Computed values

PtPdSe₄ (C2/m) was studied in r²SCAN+D3(BJ), where its shortest Pt–neighbor distance in the first coordination shell equals 2.508 Å and its d_max from Pt to its first coordination shell equals 2.515 Å.